r2SCAN gives potassium silicide (I4_1/acd, tetragonal) a r2SCAN band gap without spin-orbit coupling of 1.53 eV.
r2SCAN predicts that C6H14ClNO5 (P2_1, monoclinic) has a r2SCAN band gap without spin-orbit coupling of 6.27 eV.